DFT results

## Ga2Al2P3Sb (P3m1)
MACE-MPA-0 (machine-learned potential) results
shear modulus (Hill average): 35.41 GPa
Young's modulus (Hill average): 92.10 GPa
elastic constant C11: 119.3 GPa
elastic constant C12: 52.89 GPa
elastic constant C13: 49.58 GPa
elastic constant C33: 152.4 GPa

## InBa₂SbO₆ (Fm3̄m), nitrogen substitutional on oxygen
r2SCAN with HSE06 band edges results
emission width at 300 K (hole capture at charge -1): 0.56 eV

## La₃WO₉B (P6₃)
DFT (r2SCAN) results
rms displacement along one axis at 0 K (La): 0.033 Å
rms displacement along one axis at 0 K (W): 0.028 Å
rms displacement along one axis at 0 K (B): 0.053 Å
rms displacement along one axis at 0 K (O): 0.060 Å

## AlMo (P4/nmm)
DFT (r2SCAN) results
nearest neighbours (Mo–Mo): 2.65 Å
nearest neighbours (Al–Al): 2.72 Å

## OsNaCsO₄ (I4̄)
DFT (PBEsol) results
remark: doubtful
mean electronic relative permittivity: 2.628
long-wavelength refractive index (mean over directions): 1.621

## Sn₂Nb₃TiC₂ (P3m1), (0001) slab
RPBE results
adsorption energy of O by RPBE: -2.823 eV

## Tl8I4Br3F (C2/m)
r2SCAN+rVV10 results
energy of formation: -0.90 eV per atom

## RuBiS (P2₁/c)
hybrid DFT (HSE06) results
electronic permittivity: 20.8
refractive index: 4.56
birefringence: 0.198
reflectance below the gap: 0.410
electronic polarisability: 12.3 Å³ per formula unit